Computed values

Cs3NpSe4 [Cmmm, no. 65] by r2SCAN+rVV10 => electron density of states mass 3.5 m_e, effective density of conduction states at 300 K 1.7e+20 per cm³, distance to the next conduction band of its spin 0.02 eV, hole mass 1.2 m_e, hole density of states mass 1.6 m_e, effective density of valence states at 300 K 4.9e+19 per cm³
Tl2Ag2PuTe4 [C2/m, no. 12] by r2SCAN+rVV10 => electron density of states mass 4.6 m_e, effective density of conduction states at 300 K 2.5e+20 per cm³, distance to the next conduction band of its spin 0.01 eV, hole mass 0.92 m_e, hole density of states mass 1.5 m_e, effective density of valence states at 300 K 4.7e+19 per cm³
Be2CoCl6 [C2/c, no. 15] by r2SCAN+U => electron density of states mass 26 m_e, effective density of conduction states at 300 K 3.4e+21 per cm³, distance to the next conduction band of its spin 0.05 eV, hole mass 5.5 m_e, hole density of states mass 6.7 m_e, effective density of valence states at 300 K 4.3e+20 per cm³
ZnS2O6·6H2O [P-1, no. 2] by r2SCAN+rVV10 => electron density of states mass 1.6 m_e, effective density of conduction states at 300 K 5.1e+19 per cm³, distance to the next conduction band 0.64 eV, hole mass 8.9 m_e, hole density of states mass 12 m_e, effective density of valence states at 300 K 1.1e+21 per cm³
KSrCoH6 [F-43m] by r2SCAN => electron density of states mass 1.8 m_e, effective density of conduction states at 300 K 6.3e+19 per cm³, distance to the next conduction band 2.28 eV, distance to the next valence band 0.00 eV
TlPbFeF6 [P3, no. 143] by r2SCAN+U => electron density of states mass 27 m_e, effective density of conduction states at 300 K 3.5e+21 per cm³, distance to the next conduction band of its spin 0.01 eV, hole mass 3.6 m_e, hole density of states mass 4.8 m_e, effective density of valence states at 300 K 2.6e+20 per cm³
Hg3Te2IBr [C2/m] by r2SCAN+rVV10 => electron density of states mass 0.73 m_e, effective density of conduction states at 300 K 1.6e+19 per cm³, distance to the next conduction band 0.06 eV, hole mass 1.4 m_e, hole density of states mass 1.7 m_e, effective density of valence states at 300 K 5.8e+19 per cm³
LiSr2IO6 [Fm-3m, no. 225] by r2SCAN => electron density of states mass 0.66 m_e, effective density of conduction states at 300 K 1.3e+19 per cm³, distance to the next conduction band 2.88 eV, hole mass 2.2 m_e, hole density of states mass 6.0 m_e, effective density of valence states at 300 K 3.7e+20 per cm³
Cs2WBrF6 [C2/m, no. 12] by r2SCAN+U => electron density of states mass 13 m_e, effective density of conduction states at 300 K 1.1e+21 per cm³, distance to the next conduction band of its spin 0.01 eV, distance to the conduction bottom of the other spin 0.48 eV, hole mass 10 m_e, hole density of states mass 8.8 m_e
SrBr2·2H2O [C2/m, no. 12] by r2SCAN+rVV10 => electron density of states mass 0.40 m_e, effective density of conduction states at 300 K 6.4e+18 per cm³, distance to the next conduction band 0.90 eV, hole mass 1.4 m_e, hole density of states mass 4.3 m_e, effective density of valence states at 300 K 2.3e+20 per cm³
Sr3MgRe2N6 [P-3m1, no. 164] by r2SCAN => electron density of states mass 1.5 m_e, effective density of conduction states at 300 K 4.6e+19 per cm³, distance to the next conduction band 0.00 eV, hole mass 1.4 m_e, hole density of states mass 1.7 m_e, effective density of valence states at 300 K 5.4e+19 per cm³
Rb2CuICl3 [Aea2] by r2SCAN+rVV10 => electron density of states mass 12 m_e, effective density of conduction states at 300 K 1.1e+21 per cm³, distance to the next conduction band of its spin 0.00 eV, hole mass 2.1 m_e, hole density of states mass 2.1 m_e, effective density of valence states at 300 K 7.8e+19 per cm³
Ba3ZnON2 [P4/mmm, no. 123] by r2SCAN => electron density of states mass 1.1 m_e, effective density of conduction states at 300 K 3e+19 per cm³, distance to the next conduction band 0.00 eV, hole mass 0.91 m_e, hole density of states mass 2.4 m_e, effective density of valence states at 300 K 9.5e+19 per cm³
CoV3Sb2(PO4)6 [P1, no. 1] by r2SCAN+U => electron density of states mass 14 m_e, effective density of conduction states at 300 K 1.3e+21 per cm³, distance to the next conduction band of its spin 0.04 eV, distance to the conduction bottom of the other spin 1.02 eV, hole mass 7.4 m_e, hole density of states mass 3.4 m_e
RbK2AcF6 [C2/m, no. 12] by r2SCAN => electron density of states mass 0.58 m_e, effective density of conduction states at 300 K 1.1e+19 per cm³, distance to the next conduction band 2.13 eV, hole mass 21 m_e, hole density of states mass 17 m_e, effective density of valence states at 300 K 1.7e+21 per cm³
CeCrTiO6 [P42nm] by r2SCAN+U => electron density of states mass 6.1 m_e, effective density of conduction states at 300 K 3.8e+20 per cm³, distance to the next conduction band of its spin 0.00 eV, distance to the conduction bottom of the other spin 1.51 eV, hole mass 3.7 m_e, hole density of states mass 4.8 m_e